With PBE, we obtain for HfSnO4 (space group Cmmm) a unit cell volume (12 atoms) of 152.6 Å³.
With PET-OMAD-S (machine-learned potential), we obtain for Ru₂Ir₂Cu₃Al₇ (space group P4mm) a unit cell volume of 182.9 Å³ and a number of formula units Z of 1.